* AcRh3B (Pm-3m): r²SCAN (remark: the magnetic order is undecided) total spin moment 0.59 μB/formula unit
* Hg<sub>3</sub>Zn<sub>3</sub>Se<sub>4</sub>S<sub>2</sub> (I-42d, #122): r2SCAN+rVV10 net moment 0.00 μB/formula unit
* Ca<sub>2</sub>Co<sub>3</sub>Ge<sub>5</sub> (Ibam, #72): r²SCAN net moment 1.13 μB/formula unit
* Ga<sub>8</sub>C (P2<sub>1</sub>/c, #14): r²SCAN magnetic moment 0.00 μB/formula unit
* AgPt(CN)<sub>3</sub> (Cc, #9): r²SCAN total magnetization per formula unit 0.00 μB
* Li<sub>4</sub>BeN<sub>2</sub> (Pnnm, #58): GGA-PBE net moment per formula unit 0.00 μB
* Fe<sub>2</sub>CoMn (R-3m, #166): GGA-PBEsol (remark: doubtful; another spin order may be lower) magnetic moment per formula unit 3.08 μB
* Sr<sub>2</sub>FeTaO<sub>6</sub> (P4/mmm, #123): GGA-PBEsol (remark: other calculations of this phase find no net moment) magnetic moment per formula unit 3.59 μB
* La<sub>4</sub>AgTe<sub>12</sub> (Cm, #8): r2SCAN+rVV10 total spin moment per formula unit 0.00 μB
* Cr<sub>4</sub>Sn<sub>3</sub>Ru(PO<sub>4</sub>)<sub>8</sub> (Cm, #8): HSE06 (remark: the magnetic order is undecided) net magnetic moment 14.00 μB per formula unit
* Na<sub>2</sub>MgSn (P6<sub>3</sub>/mmc, #194): HSE06+D3 magnetic moment 0.00 μB/formula unit
* HfMnSb2 (P-3m1): r²SCAN net moment per formula unit 4.27 μB